DFT results

With DFT-r2SCAN, we obtain for PdIrCo (No. 59) a ⟨V_Bader⟩(Co) of 10.3 Å^3, a ⟨V_Bader⟩(Ir) of 15.2 Å^3 and a ⟨V_Bader⟩(Pd) of 15.0 Å^3.

With r2SCAN+rVV10, we obtain for a neutral Ge vacancy in GeAs2 (Pbam) (site 4g at 0.08 0.14 0, Ge-rich) (remark: ends as As on Ge's site beside a vacancy of As) a ΔEf of 1.57 eV.

Calculations on InAl4P3As2 (R3m) (at 1.5 GPa) with DFT-r2SCAN yield a lowest zone-center optical phonon frequency (negative if imaginary) of 49.72 cm-1, a mean high-frequency relative permittivity of 8.032, a n∞ (orientational average) of 2.834 and an extraordinary minus ordinary refractive index of 0.022.

With r2SCAN+U, we obtain for ScUF6 (Fm-3m) a ΔE_hull of 91 meV atom⁻¹ and a density of 4.00 g cm⁻³.

With DFT-r2SCAN, we obtain for ordered V3In0.5Ga0.5 (No. 200) an unscreened free-electron (Drude) plasma energy of 1.70 eV, a ħω of the lowest plasmon of 18.23 eV, an opaque-surface solar absorptance α_sol of 43 %, a visible light transmission (VLT) through a 10 nm film of 16 % and an average interband dielectric loss factor ε″ over the 800–2500 nm band of 42.

Calculations on the (100) surface of Cu3Sn(PO4)4 (Pm) (ending in 3 O over O) with DFT-r2SCAN yield a work function φ of 7.41 eV.

Calculations on Rb2MgPo2 (Ibam) with r2SCAN+rVV10 yield a ΔE_hull of 0.0 meV atom⁻¹, an energy of cohesion of 2.73 eV atom⁻¹, a density of 4.76 g cm⁻³ and a ΔEf with SOC of -0.969 eV atom⁻¹.

Calculations on the Se_{Tl} defect in Tl2GeSe3 (No. 2) (Wyckoff site 2i, x = 0.11, y = 0.44, z = 0.33) with r2SCAN+rVV10 with HSE06 band edges yield a ZPL (e⁻ capture at q = +1) of 0.84 eV, a structural relaxation energy after a defect of charge +1 captures an electron of 0.66 eV, a ⟨ħω⟩ (e⁻ capture, initial q = +1) of 13 meV, a lower bound on the HR factor for electron capture at charge +1 of 49.7 and a classical activation energy for non-radiative electron capture by a centre of charge +1 of 0.01 eV.

With DFT-r2SCAN, we obtain for PuCuSrS3 (No. 63) (remark: elastically unstable) a stiffness coefficient c11 of 125 GPa, a stiffness coefficient c12 of 39.4 GPa, a stiffness coefficient c13 of 21.5 GPa, a stiffness coefficient c22 of 78.8 GPa, a stiffness coefficient c23 of 35.0 GPa and a stiffness coefficient c33 of 91.9 GPa.

With r2SCAN with HSE06 band edges, we obtain for the Mg_{Pr} defect in Pr5Si2O17Se3F (No. 2) (2i, frac. coords. 0.31 0.92 0.14, growth conditions minimizing the defect's E_form) a formation energy (charge +3, Fermi level at VBM) of -0.33 eV, a formation energy (charge 0, Fermi level at VBM) of 2.24 eV and a formation energy (charge -1, Fermi level at VBM) of 3.63 eV.

With r2SCAN+U, we obtain for PuAc2Cs2O6 (No. 12) a ΔE_hull of 48 meV atom⁻¹ and a density of 6.82 g cm⁻³.

Calculations on Sc4As3Se (No. 65) with PET-MAD-S 1.6 (machine-learned potential) yield a polycrystalline shear modulus in the Voigt-Reuss-Hill approximation of 56.79 GPa, a Young's modulus (Voigt–Reuss–Hill average) of 138.8 GPa, a VRH Poisson's ratio of 0.222, a vL (polycrystal) of 5.699 km/s, a polycrystalline shear wave velocity of 3.407 km/s and an elastic Debye temperature θD of 410.0 K.

Calculations on Pm-3m NbO(110) on R3m GeTe(11-20) with r2SCAN+rVV10 yield a shortest film–substrate distance of 2.68 Å and an interface dipole potential step ΔV of -1.57 eV.

Calculations on BaSb2O4 (No. 12) with DFT-r2SCAN yield a r2SCAN electronic dielectric constant of 3.71.

Measurements on SrRuO3 (Pnma) find a linear thermal expansion coefficient of 10.3 10⁻⁶/K (mean coefficient, undoped, dilatometry and HT-XRD). Calculations on SrRuO3 (Pnma) with DFT-r2SCAN yield a mean coefficient of linear thermal expansion at 100 K of 3.5 10⁻⁶/K, a mean coefficient of linear thermal expansion at 200 K of 6.7 10⁻⁶/K, a mean coefficient of linear thermal expansion at 300 K of 8.3 10⁻⁶/K, a mean coefficient of linear thermal expansion at 400 K of 9.2 10⁻⁶/K, a mean coefficient of linear thermal expansion at 500 K of 9.6 10⁻⁶/K and a mean coefficient of linear thermal expansion at 700 K of 10.1 10⁻⁶/K.

With DFT-r2SCAN, we obtain for PtCaGe2Si (No. 107) a Ge NQCC (absolute value) of 45.8 MHz, a highest Ge NQR frequency of 7.44 MHz, a Vzz(Si) of -4.21 ×10²¹ V/m² and an EFG asymmetry parameter η at the Si site of 0.00.

Calculations on Ba3BO3As (11-24) (No. 194) with DFT-r2SCAN yield a specific surface energy of 0.69 J/m^2.

Calculations on non-crystalline Ga0.18As0.29S0.53 with r2SCAN+rVV10 (remark: a learned potential made the glass) yield a density of 3.45 g cm⁻³.

With DFT-HSE06, we obtain for Sn2RbBr5 (101) (No. 140) (terminated by half a plane of Br over Br and Sn, from the bulk band edges) a surface ionization potential of 6.68 eV.

Calculations on Zn2Pd3Zr3 (No. 193) with DFT-r2SCAN yield a real dielectric function ε1(633 nm) of 2.8 and an ε2 at 633 nm of 23.

Calculations on MnZnSrF6 (No. 149) with r2SCAN+U yield a ΔE_hull of 27 meV atom⁻¹ and a density of 4.04 g cm⁻³.

Calculations on a random alloy of Mg0.143Zn0.857V2O6 (C2/m) with DFT-r2SCAN yield a mean atomic volume of 11.2 A^3/atom.

With DFT-r2SCAN, we obtain for Cu3PdN (100) (No. 221) (terminated by Cu2N over PdCu) a work function φ of 4.80 eV.

Calculations on SnAg2Rb3Cl9 (No. 164) with r2SCAN+rVV10 yield an imaginary dielectric function ε2 (interband only) at 0.5 eV of 0.96, an imaginary dielectric function ε2 (interband only) at 0.75 eV of 0.98, an imaginary dielectric function ε2 (interband only) at 1 eV of 1.0, an imaginary dielectric function ε2 (interband only) at 1.25 eV of 1.3, an imaginary dielectric function ε2 (interband only) at 1.5 eV of 1.8 and an imaginary dielectric function ε2 (interband only) at 2 eV of 1.1.